Computed values

MgZr₆S₈ in Fm3̄m
functional: DFT-r2SCAN
cell volume V: 1127 Å³
number of atoms in the cell: 60